Calculated properties

Bi3GeSbTe7 (space group P3m1, #156) | rVV10 | unit cell volume (12 atoms) 413.1 Å³ | volume per atom 34.43 Å³
BBe2C (space group P-3m1, #164) | r²SCAN | unit-cell volume 52.48 Å³ | number of formula units Z 2
AlGaN2 (space group R3m) | PET-MAD-S 1.6 (machine-learned potential) | conventional cell volume (hexagonal axes) 261.9 Å³ | number of formula units Z 6 | volume per atom 10.91 Å³
C2Hf3N2Nb (space group P4/mmm, #123) | PET-OMat-S (machine-learned potential) | unit-cell volume (8 atoms) 94.88 Å³
Ge7Sn5 (space group C2, #5) | revTPSS | cell volume V 576.9 Å³ | number of formula units Z 2
GaSb (space group I-4m2) | GGA-PBEsol | unit cell volume 91.08 Å³ | number of atoms in the cell 4
Al4IrPd3 (space group R3, #146) | r²SCAN | cell volume V (hexagonal axes, 24 atoms) 343.2 Å³
CaPbHfTiO6 (space group P-42c) | GGA-PBE | unit cell volume 256.3 Å³ | number of formula units Z 2 | volume per atom 12.82 Å³
Br6In2Th (space group C2/c, #15) | r2SCAN+rVV10 | cell volume V 1139 Å³ | number of formula units Z 4
LaRh4Sr (space group F-43m, #216) | r²SCAN | unit cell volume (24 atoms) 451.7 Å³
As2Ga5InN4 (space group P1, #1) | HSE | volume of the unit cell 182.1 Å³ | number of atoms in the cell 12 | volume per atom 15.18 Å³
CsVN2 (space group Fd-3m) | r2SCAN+rVV10 | cell volume 569.9 Å³ | number of atoms in the cell 32 | volume per atom 17.81 Å³